ScGaSb<sub>2</sub>O<sub>6</sub> in R3 by r²SCAN+rVV10 => total magnetic moment 0.00 μB/formula unit
TaWMo<sub>4</sub>CoIr in Pmm2 by PBEsol (remark: another spin order may be lower) => total magnetic moment 1.04 μB/formula unit
Fe<sub>13</sub>InGa<sub>2</sub> in Amm2 by BEEF-vdW (remark: another spin order may be lower) => total magnetic moment 31.07 μB/formula unit
uvarovite garnet Ca<sub>3</sub>Cr<sub>2</sub>Si<sub>3</sub>O<sub>12</sub> by LAK (remark: in its own antiferromagnetic order) => total magnetic moment 0.00 μB/formula unit
ZnIn<sub>2</sub>GeP<sub>4</sub> in I-42m by r²SCAN+rVV10 => total magnetic moment 0.00 μB/formula unit
V<sub>4</sub>P<sub>3</sub>S in Pmm2 by r2SCAN => total magnetic moment 0.00 μB/formula unit
Ba<sub>4</sub>Cr<sub>2</sub>S<sub>4</sub>I<sub>5</sub> in I4/m by r²SCAN+rVV10 => total magnetic moment 0.00 μB/formula unit
NaCoScCl6 in P-31c by r²SCAN+U => total magnetic moment 3.00 μB/formula unit
K<sub>2</sub>La<sub>4</sub>Ti<sub>4</sub>O<sub>15</sub> in P4/mmm by r2SCAN => total magnetic moment 0.00 μB/formula unit
Hf2TaTiO8 in Pmm2 by WC (remark: another spin order may be lower) => total magnetic moment 0.96 μB/formula unit
V<sub>2</sub>MoO<sub>6</sub> in P4<sub>2</sub>/mnm by HSE06 => total magnetic moment 2.00 μB/formula unit
Ba<sub>3</sub>OSe<sub>2</sub> in P4/nmm by HSE06 => total magnetic moment 0.00 μB/formula unit